Computed values

Task: estimate the DFT-r2SCAN result for NaNi30Zn20InGe4 (C2/m).
Answer: total spin moment 0.00 μB/formula unit

Q: What does DFT-r2SCAN give for CaZn2Si4As6 (#143)?
A: The total spin moment is 0.00 μB/formula unit.

Q: What does OFR2 give for MgVBr6 (#148) (remark: another spin order may be lower)?
A: The total spin moment is 1.00 μB/formula unit.

Task: estimate the r2SCAN+rVV10 result for PbInF7 (#14).
Answer: total spin moment 0.00 μB/formula unit

Q: What does r2SCAN+rVV10 give for Rb2MgBr4 (#139)?
A: The total spin moment is 0.00 μB/formula unit.

Q: What does DFT-r2SCAN give for Fe4Co3Ni (#139) (remark: another spin order may be lower)?
A: The total spin moment is 18.00 μB/formula unit.

Q: What does r2SCAN+rVV10 give for K2RhC2 (P-3m1)?
A: The total spin moment is 0.00 μB/formula unit.

Q: What does r2SCAN+U give for CuAu2O4 (#14)?
A: The total spin moment is 0.00 μB/formula unit.

Task: estimate the r2SCAN+U+rVV10 result for MnRuBr6 (#5).
Answer: total spin moment 0.00 μB/formula unit

Task: estimate the DFT-PBEsol result for NpN (Fm-3m) (remark: another spin order may be lower).
Answer: total spin moment 2.80 μB/formula unit

Q: What does DFT-r2SCAN give for K6LaSb3 (#12)?
A: The total spin moment is 0.00 μB/formula unit.

Task: estimate the DFT-PBE result for LiVBr4 (#109) (remark: another spin order may be lower).
Answer: total spin moment 2.00 μB/formula unit